Simulation summary

According to DFT-PBEsol, cubic AgCuSb (silver copper antimonide) (F-43m, no. 216) has a lowest optical-branch frequency at the BZ center (negative for an imaginary mode) of 87.05 1/cm.